First-principles data

PBE gives MgIrPdGa (F-43m) a total spin moment of 0.00 μB per formula unit.
PBE predicts that Ca2VNbO6 (P4/mmm) (remark: another spin order may be lower) has a total spin moment of 1.63 μB per formula unit.
TPSS gives CrMnPt6 (P4/mmm) (remark: other calculations of this phase find no net moment) a net moment of 6.95 μB/formula unit.
RPBE gives FeIr2Ni (P4/mmm) (remark: not the ground state; doubtful) a magnetic moment per formula unit of 2.06 μB.
r2SCAN predicts that W7Ge (P4/nmm) has a magnetic moment of 0.00 μB/formula unit.
r2SCAN gives CoGe3 (I4_1/acd) a net magnetic moment of 0.00 μB/formula unit.
r2SCAN+U predicts that LiFe21O32 (C2) has a total magnetic moment of 25.00 μB per formula unit.
r2SCAN+U predicts that In3VO6 (Ia-3) has a net moment per formula unit of 0.00 μB.
r2SCAN gives TlMnTiS3 (Cmcm) a magnetic moment of 0.00 μB/formula unit.
r2SCAN gives CaZr20Nb6N27 (C2/m) a net magnetic moment of 0.00 μB per formula unit.
r2SCAN+rVV10 gives EuIn17SbSe8S9 (P3m1) (remark: the magnetic order is undecided) a total spin moment per formula unit of 7.00 μB.
r2SCAN predicts that Co2PtCu4 (Imm2) (remark: another spin order may be lower) has a total magnetic moment per formula unit of 4.23 μB.
r2SCAN+rVV10 predicts that SnGeTeSe (R3m) has a magnetic moment of 0.00 μB/formula unit.
r2SCAN predicts that CsCoAlO4 (Pna21) has a net moment of 0.00 μB/formula unit.
r2SCAN+rVV10 gives KHC2O (P-1) a total magnetic moment of 0.00 μB per formula unit.
r2SCAN gives Mo4NiGe3 (I4/mcm) a total magnetic moment of 0.00 μB per formula unit.
r2SCAN gives Ba6NiZn3 (C2/m) a magnetic moment per formula unit of 0.54 μB.
r2SCAN+rVV10 gives InGa2P3 (Cc) a magnetic moment per formula unit of 0.00 μB.
r2SCAN predicts that Zr2Cr4Si3C3 (C2/c) has a magnetic moment per formula unit of 0.00 μB.
r2SCAN+rVV10 predicts that Cu3AuI4 (P-43m) has a magnetic moment per formula unit of 0.00 μB.
SOGGA gives Fe6BSi2 (P-62m) a total spin moment per formula unit of 11.98 μB.
r2SCAN+rVV10 predicts that Te3Se (C2/m) has a net magnetic moment of 0.00 μB per formula unit.
r2SCAN+rVV10 gives Co4Pd (C2/c) a total magnetic moment per formula unit of 7.77 μB.
PBE predicts that CoPd (P-6m2) has a total magnetization per formula unit of 2.27 Bohr magnetons.
r2SCAN predicts that Rb4Bi5Te10 (R-3m) (remark: the magnetic order is undecided) has a net moment per formula unit of 0.71 μB.
r2SCAN+U gives Li2NiMnO4 (P2/c) a net magnetic moment of 0.00 μB per formula unit.
PBEsol gives CsLaGeS4 (P2_1) a magnetic moment per formula unit of 0.00 μB.
r2SCAN+rVV10 predicts that tetragonal spinel lithium zinc niobate (P4_322) has a total spin moment of 0.00 μB/formula unit.
r2SCAN+D4 gives rhombohedral diarsenic tritelluride a net moment of 0.00 μB/formula unit.
r2SCAN gives beta-NaFeO2-type cadmium germanium nitride a magnetic moment of 0.00 μB per formula unit.
HISS predicts that MnHfF6 (P-1) (remark: doubtful) has a total magnetic moment of 0.00 μB per formula unit.
r2SCAN predicts that PbNb6S8 (P-3) has a total magnetic moment per formula unit of 0.00 μB.